| crystal | space group | method | root mean square atomic displacement (Se, ∥ c, 298 K) [Å] | rms displacement of Se perpendicular to c at 298 K [Å] |
|---|---|---|---|---|
| In2CuAgSe4 | #121 | r2SCAN+rVV10 | 0.119 | 0.125 |